Within r²SCAN+rVV10, C28H14I2N4S12 (P-1) is found to have a states at Fermi level with spin-orbit coupling of 0.12 per eV per atom.